Formula  Space group  Theory  Result
C12H12BIN8Pb  P-1  r2SCAN+rVV10  average Pb Bader charge 1.27 e; average B Bader charge 2.32 e; average C Bader charge 0.61 e; average N Bader charge -1.44 e; average H Bader charge 0.11 e; average I Bader charge -0.68 e
La2YRh4Ga3  P-4m2  r2SCAN meta-GGA  average La Bader charge 1.56 e; average Y Bader charge 1.53 e; average Rh Bader charge -1.16 e; average Ga Bader charge 0.00 e
ZrCrMn  Pm  r2SCAN meta-GGA  average Zr Bader charge 1.17 e; average Cr Bader charge -0.48 e; average Mn Bader charge -0.69 e
La2SeS2  Cmc21  r2SCAN+rVV10  average La Bader charge 1.86 e; average Se Bader charge -1.16 e; average S Bader charge -1.28 e
C28H28Br2N4O10Zn  P-1  r2SCAN+rVV10  average N Bader charge -1.31 e; average H Bader charge 0.23 e; average Zn Bader charge 1.39 e; average C Bader charge 0.36 e; average O Bader charge -1.25 e; average Br Bader charge -0.10 e
LaRhPtIn  P-6m2  r2SCAN meta-GGA  average La Bader charge 1.55 e; average Rh Bader charge -0.84 e; average Pt Bader charge -1.18 e; average In Bader charge 0.46 e
benitoite-type TlGe3TaO9  -  r2SCAN meta-GGA  average Tl Bader charge 0.87 e; average Ge Bader charge 2.53 e; average Ta Bader charge 3.12 e; average O Bader charge -1.29 e
Na5US5  C2/m  r2SCAN meta-GGA  average Na Bader charge 0.86 e; average U Bader charge 2.21 e; average S Bader charge -1.30 e
Sr3Al2O6  I4/mmm  r2SCAN meta-GGA  average Sr Bader charge 1.58 e; average Al Bader charge 2.55 e; average O Bader charge -1.64 e
C14H7NaO8  P-1  r2SCAN+rVV10  average Na Bader charge 0.90 e; average H Bader charge 0.34 e; average C Bader charge 0.47 e; average O Bader charge -1.24 e
TlBa2Cr2F11  I4/mmm  r2SCAN+U  average Tl Bader charge 0.94 e; average Ba Bader charge 1.74 e; average Cr Bader charge 2.04 e; average F Bader charge -0.77 e
HoRh3B  Pm-3m  r2SCAN meta-GGA  average Ho Bader charge 1.66 e; average Rh Bader charge -0.54 e; average B Bader charge -0.05 e
La6GaGe2  Immm  r2SCAN meta-GGA  average La Bader charge 0.84 e; average Ga Bader charge -1.88 e; average Ge Bader charge -1.58 e
LaAc3S6  R-3  r2SCAN+rVV10  average La Bader charge 1.94 e; average Ac Bader charge 2.11 e; average S Bader charge -1.38 e
Ti5AuSn3  Ima2  r2SCAN meta-GGA  average Ti Bader charge 1.10 e; average Au Bader charge -1.23 e; average Sn Bader charge -1.42 e
BaNp2S4  Cmcm  r2SCAN+rVV10  average Ba Bader charge 1.48 e; average Np Bader charge 1.87 e; average S Bader charge -1.31 e
VBr3F6  P-1  r2SCAN+rVV10  average V Bader charge 2.62 e; average Br Bader charge 0.28 e; average F Bader charge -0.58 e
EuRu2Ge2  I4/mmm  r2SCAN meta-GGA  average Eu Bader charge 1.43 e; average Ru Bader charge -0.55 e; average Ge Bader charge -0.16 e
HfVPd14  P4/mmm  r2SCAN meta-GGA  average Hf Bader charge 1.87 e; average V Bader charge 1.31 e; average Pd Bader charge -0.23 e
SrAu3Sb  Cmcm  r2SCAN+rVV10  average Sr Bader charge 1.50 e; average Au Bader charge -0.55 e; average Sb Bader charge 0.16 e
WP4O12  C2/m  r2SCAN+U  average W Bader charge 2.66 e; average P Bader charge 3.87 e; average O Bader charge -1.51 e
Ca2Zn12Ga5  R-3m  r2SCAN meta-GGA  average Ca Bader charge 1.35 e; average Zn Bader charge -0.14 e; average Ga Bader charge -0.20 e
Sc4Rh2Au  R-3m  r2SCAN meta-GGA  average Sc Bader charge 1.52 e; average Rh Bader charge -2.21 e; average Au Bader charge -1.69 e
SrAgSi2  Cmcm  r2SCAN meta-GGA  average Sr Bader charge 1.37 e; average Ag Bader charge -0.34 e; average Si Bader charge -0.52 e